Computed values

[r²SCAN+U] monoclinic ZnMn2O4 (Cm, monoclinic): energy above the convex hull = 49 meV/atom, ρ_calc = 5.26 g cm⁻³; vs measured: ZnMn2O4 (hetaerolite, tetragonal, I41/amd): density 5.18 g/cm³ (specific gravity of mineral)
[r2SCAN] orthorhombic Ca5YZn6 (Cmmm, orthorhombic): Ca 3d contribution to N(EF) in states per eV per Ca atom = 0.59, Y 4d contribution to N(EF) in states per eV per Y atom = 1.03, Zn 3d contribution to N(EF) in states per eV per Zn atom = 0.006
[r²SCAN+U] triclinic SrFe(SeO4)2 (P-1, triclinic): 44 component of the elastic stiffness tensor in Voigt notation = 35.4 GPa, 55 component of the elastic stiffness tensor in Voigt notation = 31.8 GPa, 66 component of the elastic stiffness tensor in Voigt notation = 31.9 GPa, 14 component of the elastic stiffness tensor in Voigt notation = -12.2 GPa, 15 component of the elastic stiffness tensor in Voigt notation = 2.5 GPa, 16 component of the elastic stiffness tensor in Voigt notation = -1.2 GPa
[r²SCAN+rVV10 with HSE06 band edges] Pnma GdScO3(001) on F-43m BAs(110) (remark: 4f levels left out): band offset VBM(film) − VBM(substrate) = -4.53 eV, band offset CBM(film) − CBM(substrate) = 0.00 eV